DFT results

AlIn3O4F4 (P3m1) by HISS+SOC -> unit-cell volume 168.7 Å³, number of formula units Z 1, volume per atom 14.06 Å³
CuCd4Zn3Sn8Sb16 (I-4) by r2SCAN+rVV10 -> unit cell volume 2074 Å³, number of atoms in the cell 64
Mg3V5Fe (C2) by DFT-PBE -> unit cell volume (Z = 4) 572.4 Å³
orthorhombic Be2CrO4 (Pbam) by PBE+U -> volume of the unit cell 132.0 Å³, number of atoms in the cell 14